First-principles data

compound & space group & case & theory & remark & result \\
\hline
FrLuZnTe$_3$ & Cmcm & - & r²SCAN+rVV10 & - & field gradient Vzz (Fr) 12.3 ×10²¹ V/m²; field gradient's asymmetry (Fr) 0.37; field gradient Vzz (Lu) 7.80 ×10²¹ V/m²; field gradient's asymmetry (Lu) 0.25; quadrupole coupling size (Lu) 659 MHz; highest NQR line (Lu) 140 MHz \\
Zn$_2$OSe & I$\bar{4}$2d & - & r²SCAN shifted to the HSE06 gap & - & calculated onset above band gap 0.09 eV; onset of direct absorption at 10 per μm 3.23 eV; direct absorption at 589 nm 1.9 per μm; efficiency of an ideal solar cell 0.5 μm thick by direct absorption 22.6 % \\
glassy Zr$_{0.31}$Hf$_{0.28}$Ta$_{0.23}$Ti$_{0.18}$O$_{2.12}$ & - & - & r²SCAN+rVV10 & a learned potential made the glass & Cahill-Pohl minimum thermal conductivity at 300 K 0.93 W/(m K); Cahill-Pohl minimum thermal conductivity at high temperature 1.0 W/(m K); longitudinal speed of sound 4.93 km/s; transverse speed of sound 2.54 km/s \\
CsCuCdF$_6$ & Imma & - & r2SCAN meta-GGA & - & energy above hull 0.0 meV/atom; cohesive energy 3.53 eV/atom; density 4.77 g/cm³ \\
ordered MgTe$_{0.2}$Se$_{0.8}$ & Immm & ε$_{biax}$ = +2% in the (100) plane & HSE06 hybrid DFT & - & mean electron effective mass 0.28 m_e \\
monoclinic Cu2CoSiS4 & Pc & - & PET-OMat-S (machine-learned potential) & not the ground state & formation energy -0.41 eV/atom \\
CsLiPtBr6 & P312 & - & r²SCAN+rVV10 & - & distance to the next valence band 0.00 eV \\
Ca2Zr3O8 & C2/m & (100) surface, atoms: as cut, against: SiC & HSE06, as a correction to r²SCAN & - & surface ionisation energy by HSE06 3.52 eV; surface electron affinity by HSE06 -1.88 eV \\